Simulation summary

V(C4O4)F·2H2O (#14) was studied in HSE, where its electronic permittivity equals 2.97, its refractive index equals 1.72, its birefringence equals 0.427, its reflectance below the gap equals 0.071 and its electronic polarisability equals 15.1 Å³ per formula unit.
Within r²SCAN, NaCrP2S7 (#5) is found to have a mean electron mass of 4.40 m_e.
BeBrCl (#46) was studied in r²SCAN+rVV10, where its field gradient Vzz (Be) equals -0.047 ×10²¹ V/m², its field gradient's asymmetry (Be) equals 0.66, its quadrupole coupling size (Be) equals 0.060 MHz, its highest NQR line (Be) equals 0.032 MHz, its field gradient Vzz (Br) equals -21.9 ×10²¹ V/m² and its field gradient's asymmetry (Br) equals 0.23.
Within r²SCAN+rVV10, Na2Sn(SH)6 (R-3) is found to have a barrier to sliding of 9.64 meV/Å² and a barrier to sliding, at the harder gap if there are two of 9.64 meV/Å².
P6/mmm YSi2(11-20) on Pnnm Bi2O2S(021) was studied in r²SCAN+rVV10 with HSE06 band edges (remark: this method failed a lab check: a barrier's change between two metals on one substrate), where its electron barrier equals -0.521 eV and its hole barrier equals 1.86 eV.
Within mBEEF, CdGa2O4 (cadmium gallate) (#111) ((001) plane strained biaxially by -1.2%) is found to have a volume of 14 Å³/atom.
Within mBJ, PbTaNO2 (#74) is found to have a hole mass (harmonic mean over directions) of 0.471 m_e.
SmPaSe4 (#12) was studied in r²SCAN+rVV10, where its electron mass within layers equals 3.5 m_e, its electron density of states mass equals 9.2 m_e, its effective density of conduction states at 300 K equals 7e+20 per cm³, its distance to the next conduction band equals 0.00 eV, its hole mass equals 0.61 m_e and its hole mass within layers equals 0.54 m_e.
Within SG4, CaPtSi (#129) is found to have a density of states within about 0.4 eV of the Fermi level of 0.656 states/eV per atom.
Within HSE, Li on Be's site next to Li on Be's site in wurtzite BeO (P63mc) is found to have a binding energy (positive if they attract) (Fermi level at mid-gap) of -0.82 eV and a binding energy (positive if they attract) (Fermi level at the conduction band's bottom) of -0.82 eV.
C8H16HgN6S2 (#15) was studied in r²SCAN+rVV10, where its distance to the next valence band equals 0.00 eV.
Within r²SCAN+SOC, TaZr3Ti2N6 (#164) is found to have an energy of formation of -1.8 eV/atom.